According to RPBE, the (001) surface of La4YTe7 (space group Cm) has an adsorption energy of OH calculated with the RPBE functional of -1.52 eV and an E_ads(H) − E_ads(OH) (RPBE) of 1.36 eV.